{"compound": "Ca5Ge2As6", "space_group": "Pbam, No. 55", "method": "DFT-r2SCAN", "occupied As 4p band centre relative to EF [eV]": -2.28}
{"compound": "Cr3SnS8", "space_group": "R-3m, No. 166", "method": "DFT-r2SCAN", "occupied S 3p band centre relative to EF [eV]": -2.61}
{"compound": "ZrVTe4", "space_group": "P2/m, No. 10", "method": "r²SCAN+rVV10", "occupied Te 5p band centre relative to EF [eV]": -2.56}
{"compound": "Cs2KNp2S7", "space_group": "I4/mmm, No. 139", "method": "r²SCAN+rVV10", "occupied Np 5f band centre relative to EF [eV]": -1.58, "occupation n_3p per S atom": 4.5, "occupied S 3p band centre relative to EF [eV]": -2.14}
{"compound": "BiPdIn2S6", "space_group": "P2_1/m, No. 11", "method": "r²SCAN+rVV10", "occupied In 5s band centre relative to EF [eV]": -6.26, "occupation n_5p per In atom": 1.6, "occupation n_3p per S atom": 4.6, "occupied S 3p band centre relative to EF [eV]": -2.67}
{"compound": "Ag2CuSiTe4", "space_group": "I-4, No. 82", "method": "r²SCAN+rVV10", "occupied Te 5s band centre relative to EF [eV]": -11.35, "occupation n_5p per Te atom": 4.5, "occupied Te 5p band centre relative to EF [eV]": -2.83}
{"compound": "La2Cu6P5", "space_group": "I4/mmm", "method": "DFT-r2SCAN", "occupied P 3p band centre relative to EF [eV]": -3.78}
{"compound": "SrSb3Te6", "space_group": "P21/m", "method": "r²SCAN+rVV10", "occupied Te 5p band centre relative to EF [eV]": -2.18}
{"compound": "Sc4GeC2Bi", "space_group": "P-6m2, No. 187", "method": "DFT-r2SCAN", "occupied C 2p band centre relative to EF [eV]": -2.19, "occupation n_6s per Bi atom": 1.8, "occupied Bi 6s band centre relative to EF [eV]": -11.41, "occupation n_6p per Bi atom": 3.6, "occupied Bi 6p band centre relative to EF [eV]": -3.21}
{"compound": "CePaCo2P2", "space_group": "P-3m1, No. 164", "method": "DFT-r2SCAN", "occupied Pa 5f band centre relative to EF [eV]": -1.39, "occupation n_3d per Co atom": 7.9, "occupied Co 3d band centre relative to EF [eV]": -1.83, "occupation n_3p per P atom": 3.6, "occupied P 3p band centre relative to EF [eV]": -3.83}
{"compound": "YCo2As2", "space_group": "P4/nmm, No. 129", "method": "DFT-r2SCAN", "occupied As 4p band centre relative to EF [eV]": -4.54}
{"compound": "ordered K1.5Na0.5USe3", "space_group": "C2/m, No. 12", "method": "r²SCAN+rVV10", "occupied Se 4p band centre relative to EF [eV]": -2.63}
{"compound": "Sn3BiAs4", "space_group": "Cmmm, No. 65", "method": "r²SCAN+rVV10", "occupied Bi 6p band centre relative to EF [eV]": -3.82, "occupation n_4s per As atom": 1.7, "occupied As 4s band centre relative to EF [eV]": -10.77, "occupation n_4p per As atom": 3.6, "occupied As 4p band centre relative to EF [eV]": -3.17}
{"compound": "BaYbMgAs2", "space_group": "Cmc2_1, No. 36", "method": "r²SCAN+rVV10", "occupied As 4s band centre relative to EF [eV]": -10.88, "occupation n_4p per As atom": 4.5, "occupied As 4p band centre relative to EF [eV]": -2.80}
{"compound": "CuIn3As2Se2", "space_group": "P-4m2", "method": "r²SCAN+rVV10", "occupied As 4s band centre relative to EF [eV]": -11.11, "occupation n_4p per As atom": 3.8, "occupied As 4p band centre relative to EF [eV]": -3.10, "occupation n_4p per Se atom": 4.6, "occupied Se 4p band centre relative to EF [eV]": -3.50}
{"compound": "AuGeSe3", "space_group": "C2/m, No. 12", "method": "r²SCAN+rVV10", "occupied Se 4p band centre relative to EF [eV]": -3.62}
{"compound": "La4GeBiS2", "space_group": "P2/m, No. 10", "method": "r²SCAN+rVV10", "occupied S 3p band centre relative to EF [eV]": -4.24}
{"compound": "KNiPaTe3", "space_group": "P2_1/m, No. 11", "method": "r²SCAN+rVV10", "occupied Pa 5f band centre relative to EF [eV]": -1.59, "occupation n_5s per Te atom": 1.7, "occupied Te 5s band centre relative to EF [eV]": -11.39, "occupation n_5p per Te atom": 4.4, "occupied Te 5p band centre relative to EF [eV]": -3.08}
{"compound": "Eu11Cd6Sb12", "space_group": "C2/m, No. 12", "method": "r²SCAN+rVV10", "occupied Sb 5s band centre relative to EF [eV]": -9.53, "occupation n_5p per Sb atom": 3.9, "occupied Sb 5p band centre relative to EF [eV]": -2.59}
{"compound": "Pd2GaTe3", "space_group": "P-3m1, No. 164", "method": "r²SCAN+rVV10", "occupied Te 5s band centre relative to EF [eV]": -11.77, "occupation n_5p per Te atom": 4.1, "occupied Te 5p band centre relative to EF [eV]": -3.50}
{"compound": "BiPt4Te8", "space_group": "R-3m, No. 166", "method": "r²SCAN+rVV10", "occupied Te 5s band centre relative to EF [eV]": -11.95, "occupation n_5p per Te atom": 4.1, "occupied Te 5p band centre relative to EF [eV]": -3.68}
{"compound": "CaLaSb4", "space_group": "Cmmm, No. 65", "method": "r²SCAN+rVV10", "occupied Sb 5p band centre relative to EF [eV]": -2.54}
{"compound": "CsCeCoSe3", "space_group": "Cmcm, No. 63", "method": "r²SCAN+rVV10", "occupied Co 3d band centre relative to EF [eV]": -2.87, "occupation n_4p per Se atom": 4.7, "occupied Se 4p band centre relative to EF [eV]": -2.76}
{"compound": "BiIn2SbTe4", "space_group": "P2/m, No. 10", "method": "r²SCAN+rVV10", "occupied Te 5s band centre relative to EF [eV]": -11.76, "occupation n_5p per Te atom": 4.3, "occupied Te 5p band centre relative to EF [eV]": -3.40}